We ran r2SCAN on La2B2C3 (space group C2/m, No. 12) and found that its average Bader charge of La is 1.84 e, its average Bader charge of B is 1.74 e and its average Bader charge of C is -2.39 e.